When Zr2CuSi (I-4m2) is calculated with r²SCAN, the cell volume V (Z = 4) is 285.9 Å³. When Sc3Sb (Pmmn) is calculated with r²SCAN, the cell volume V (Z = 2) is 179.7 Å³. We ran r2SCANh on Cu14MgHg6In13BS35 (P1) and found that its cell volume V (Z = 1) is 1503 Å³. We ran r²SCAN on Co$_{3}$WN$_{5}$ (P3m1) and found that its cell volume V (Z = 1) is 87.84 Å³ and its volume per atom is 9.760 Å³. We ran WC on SnB$_{2}$TiO$_{6}$ (R-3) and found that its cell volume V (hexagonal axes) is 331.2 Å³ and its number of formula units Z is 3. When α-VIr (Cmmm) is calculated with PBE+D3, the cell volume V (8 atoms) is 107.2 Å³ and the volume per atom is 13.40 Å³. When La$_{2}$RuAl$_{3}$ (R-3m) is calculated with r²SCAN, the cell volume V (hexagonal axes, Z = 3) is 375.3 Å³. When SnSiC$_{2}$ (P-4m2) is calculated with GGA-PBEsol, the cell volume V is 51.53 Å³, the number of formula units Z is 1 and the volume per atom is 12.88 Å³. When C7H7CuINO2 (P21/c) is calculated with r2SCAN+rVV10, the cell volume V (76 atoms) is 849.7 Å³. When VPd$_{3}$ (Fmmm) is calculated with r²SCAN, the cell volume V (16 atoms) is 232.8 Å³. When LaAl$_{2}$C$_{2}$ (P-3m1) is calculated with GGA-PBEsol, the cell volume V (5 atoms) is 68.83 Å³. When CaInSnH (P3m1) is calculated with r2SCAN+rVV10, the cell volume V is 90.52 Å³, the number of formula units Z is 1 and the volume per atom is 22.63 Å³. When FeAl$_{2}$Si (P6$_{3}$/mmc) is calculated with HSE, the cell volume V is 103.4 Å³ and the number of formula units Z is 2. When γ-tellurium dioxide is calculated with MACE-MPA-0 (machine-learned potential), the cell volume V is 203.7 Å³, the number of atoms in the cell is 12 and the volume per atom is 16.98 Å³. We ran GGA-PBE on Pt5TlPb (P4/mmm) and found that its cell volume V (Z = 1) is 132.5 Å³. When CaLuGaSi (Amm2) is calculated with PET-MAD-S 1.6 (machine-learned potential), the cell volume V is 180.9 Å³ and the number of atoms in the cell is 8.